crystal; space group; functional; mean Ba Bader volume [Å3]; mean Au Bader volume [Å3]; mean Zn Bader volume [Å3]
Ba2Au3Zn5; Ibam; DFT-r2SCAN; 25.8; 28.0; 17.7